Simulation summary

Formula  Space group  Theory  Result
triclinic zinc hexafluoroarsenate (Zn(AsF6)2)  P-1  r²SCAN and r²SCAN+rVV10  static εr 4.7
hexagonal CrW3C2N2  P-6m2  MACE-MPA-0 (machine-learned potential)  heat of formation -0.10 eV/atom